DFT results

crystal & space group & functional & result \\
\hline
LaGdCuTiO6 & P21 & r2SCAN+U & unit cell volume (20 atoms) 241.8 Å³ \\
HfPb$_2$ & Cmcm & TM & unit cell volume (12 atoms) 292.3 Å³ \\
PdIn2 & Fm-3m & r2SCAN meta-GGA & unit cell volume (12 atoms) 261.4 Å³; volume per atom 21.78 Å³ \\
ordered Ga$_{0.5}$Al$_{0.5}$As & P3m1 & DFT (PBE) & unit cell volume (12 atoms) 283.7 Å³; volume per atom 23.65 Å³ \\
SrTaO2 & C2/m & HSE06 hybrid DFT & unit cell volume (Z = 2) 104.2 Å³ \\
MgY$_2$ & P4/mmm & PET-MAD-S 1.6 (machine-learned potential) & unit cell volume 179.0 Å³; number of formula units Z 2 \\
SrI$_2$ & P6$_3$/mmc & AM05 & unit cell volume (Z = 2) 217.8 Å³ \\
AuAg & P$\bar{6}$m2 & DFT (PBEsol) & unit cell volume (2 atoms) 33.64 Å³ \\
Au3NiSn4 & P-3m1 & revPBE & unit cell volume (Z = 1) 181.8 Å³ \\
YTaC$_2$ & R$\bar{3}$m & TM & unit cell volume (hexagonal axes) 156.0 Å³; number of formula units Z 3 \\
CaCdHf$_2$O$_6$ & Imm2 & DFT (PBEsol) & unit cell volume 252.6 Å³; number of formula units Z 2; volume per atom 12.63 Å³ \\
Zn$_3$Al & R$\bar{3}$m & r2SCAN meta-GGA & unit cell volume (hexagonal axes, Z = 3) 177.5 Å³ \\
Mg$_2$Zn$_3$Te$_5$ & R3m & PBE+D3 & unit cell volume (hexagonal axes) 937.8 Å³; number of formula units Z 3 \\
HfZrNbSe$_6$ & P3m1 & DFT (PBEsol) & unit cell volume 197.2 Å³; number of atoms in the cell 9 \\
KOCN & Ima2 & r2SCAN meta-GGA & unit cell volume 255.0 Å³; number of atoms in the cell 16 \\
SiB$_2$O$_5$ & P1 & r2SCAN meta-GGA & unit cell volume 108.6 Å³; number of atoms in the cell 8 \\
PbTe & Fm$\bar{3}$m & DFT-LDA & unit cell volume 259.8 Å³; number of formula units Z 4 \\
Al$_3$Ga$_2$NP$_4$ & P1 & GFN1-xTB (tight binding) & unit cell volume (10 atoms) 196.4 Å³ \\
Ca$_2$Pt$_3$Sb$_4$ & I4/mmm & r2SCAN meta-GGA & unit cell volume (Z = 4) 844.2 Å³ \\
BaBiO2Cl & Cmcm & r2SCAN meta-GGA & unit cell volume 442.4 Å³; number of atoms in the cell 20 \\
AuCuSn$_2$ & P$\bar{3}$m1 & WC & unit cell volume (4 atoms) 82.79 Å³ \\
Sr3Sc2O5S & P4/mmm & r2SCAN+D3(BJ)-ATM & unit cell volume 176.8 Å³; number of atoms in the cell 11 \\
InSn$_2$Se$_4$ & I$\bar{4}$2d & DFT (PBEsol) & unit cell volume (Z = 4) 771.3 Å³ \\
gamma′-TiCo$_3$ & - & CHGNet 0.3.0 (machine-learned potential) & unit cell volume (Z = 1) 46.48 Å³; volume per atom 11.62 Å³ \\
LiTaOF$_4$ & I$\bar{4}$ & r2SCAN+rVV10 & unit cell volume 178.4 Å³; number of atoms in the cell 14; volume per atom 12.74 Å³ \\
ScNiAl$_6$ & R$\bar{3}$m & r2SCAN meta-GGA & unit cell volume (hexagonal axes, Z = 3) 437.5 Å³ \\
Li$_3$PS$_4$ & I$\bar{4}$3m & PET-MAD-S 1.6+D3(BJ) (machine-learned potential) & unit cell volume (Z = 2) 273.3 Å³; volume per atom 17.08 Å³ \\
TiAsH & F-43m & r2SCAN meta-GGA & unit cell volume (12 atoms) 187.7 Å³; volume per atom 15.64 Å³ \\
RhAl$_2$ & Fm$\bar{3}$m & DFT (PBEsol) & unit cell volume (Z = 4) 197.0 Å³ \\
PbHfO$_3$ & I4/mcm & r2SCAN meta-GGA & unit cell volume 276.0 Å³; number of formula units Z 4 \\
LaPIn2O6 & P-3m1 & DFT (PBEsol) & unit cell volume 140.8 Å³; number of atoms in the cell 10 \\
BiRuO$_3$ & R3c & DFT (PBEsol) & unit cell volume (hexagonal axes) 353.8 Å³; number of formula units Z 6 \\